With r²SCAN, we obtain for ZnBe₂Cu₃ (space group P4/mmm, tetragonal) a cell volume (Z = 1) of 63.12 Å³.
Calculations on C10H12Co2N2O10 (space group P21/c) with r²SCAN+rVV10 yield a unit-cell volume of 703.4 Å³, a number of formula units Z of 2 and a volume per atom of 9.770 Å³.
With PBE, we obtain for Cd₃Cs₂N₂Se (space group P6/mmm, hexagonal) a conventional cell volume (Z = 1) of 297.4 Å³.
With r²SCAN+rVV10, we obtain for lanthanum oxynitrate (space group Pcca, orthorhombic) a volume of the unit cell (24 atoms) of 305.3 Å³.
With r²SCAN, we obtain for Nb3Si (space group I-42m) a unit cell volume of 541.8 Å³ and a number of atoms in the cell of 32.
With optB88-vdW, we obtain for AgSrGe₃ (space group Fmm2, orthorhombic) a unit-cell volume of 469.0 Å³ and a number of atoms in the cell of 20.
With HSE12, we obtain for Lu3AgO6 (space group P-1) a unit cell volume of 128.0 Å³ and a number of atoms in the cell of 10.
With r²SCAN, we obtain for Ti₂NdLiO₆ (space group Pmc2₁, orthorhombic) a unit cell volume (20 atoms) of 225.0 Å³.
Calculations on NbSiAs (space group P4/nmm) with BLYP yield a cell volume of 104.4 Å³, a number of atoms in the cell of 6 and a volume per atom of 17.40 Å³.
With rigid-ion Morse (force field), we obtain for ordered Zr₀.₅Ti₀.₅O₂ (space group Pmn2₁, orthorhombic) a unit cell volume (12 atoms) of 231.6 Å³ and a volume per atom of 19.30 Å³.
Calculations on Hg₂ZnMgTe₄ (space group I4̄2m, tetragonal) with PBEsol yield a cell volume of 520.0 Å³ and a number of formula units Z of 2.
With PBEsol, we obtain for MgZn2WAs4 (space group I-42m) a cell volume V (Z = 2) of 375.1 Å³ and a volume per atom of 23.45 Å³.
Calculations on TaMoN₂ (space group P4/mmm, tetragonal) with PBE yield a conventional cell volume of 41.85 Å³ and a number of formula units Z of 1.
Calculations on Th2ICl7 (space group C2) with r²SCAN+rVV10 yield a unit-cell volume of 617.2 Å³, a number of formula units Z of 2 and a volume per atom of 30.86 Å³.
With r²SCAN, we obtain for ordered CaCd₀.₅Zn₀.₅Se₂ (space group Amm2, orthorhombic) a volume of the conventional unit cell of 483.2 Å³ and a number of atoms in the cell of 16.
Calculations on Sc₄N₃ (space group C2/m, monoclinic) with r²SCAN yield a cell volume (Z = 2) of 185.4 Å³.
With SCAN+rVV10, we obtain for PbCd2Se2Te (space group P3m1) a cell volume of 156.9 Å³, a number of formula units Z of 1 and a volume per atom of 26.14 Å³.
Calculations on TiLaNO₂ (space group Pmma, orthorhombic) with LAK yield a conventional cell volume of 126.7 Å³ and a number of formula units Z of 2.
With r²SCAN, we obtain for V₄GeAsN₂ (space group P6̄m2, hexagonal) a volume of the unit cell (Z = 1) of 95.20 Å³.
Calculations on CrBa₂SbO₆ (space group Fm3̄m, cubic) with PET-OMat-S (machine-learned potential) yield a volume of the conventional unit cell (Z = 4) of 548.2 Å³.
Calculations on Pd₃Mg₂Sb (space group P3̄m1, trigonal) with r²SCAN yield a unit cell volume (Z = 1) of 99.44 Å³.
Calculations on Pb₂MnBa (space group I4/mmm, tetragonal) with MACE-MPA-0 (machine-learned potential) yield a volume of the conventional unit cell of 538.5 Å³, a number of formula units Z of 4 and a volume per atom of 33.66 Å³.
With r²SCAN, we obtain for Ir₂Y₂La₃ (space group C2/m, monoclinic) a cell volume V of 409.6 Å³ and a number of atoms in the cell of 14.
With PET-MAD-S 1.6 (machine-learned potential), we obtain for V2SeS (space group P-6m2) a volume of the conventional unit cell of 57.27 Å³ and a number of formula units Z of 1.